Simulation summary

## As2S3 (R-3m)
r2SCAN+rVV10 shifted to the HSE06 gap results
calculated onset above band gap: 0.13 eV
onset of direct absorption at 10 per μm: 1.58 eV
direct absorption at 589 nm: 40 per μm
efficiency of an ideal solar cell 0.5 μm thick by direct absorption: 29.9 %

## Sr3Na3AsSb2 (P-62m), pressurized to 4.5 GPa
PET-OMat-S (machine-learned potential) results
volume: 28 Å³ per atom